{"compound": "Ba1 Cu2 Sb2", "space_group": "P4/nmm", "method": "r2SCAN", "λ_e-ph": 0.28, "proportion of the total e-ph coupling strength λ carried by the three lowest-lying branches [%]": 22, "T_c [K]": 0.00, "anisotropic superconducting transition temperature [K]": 0.00, "phonon-enhanced Sommerfeld coefficient [mJ/(K² mol of formula units)]": 4.5, "density of states at the Fermi level for both spins [per eV per atom]": 0.30}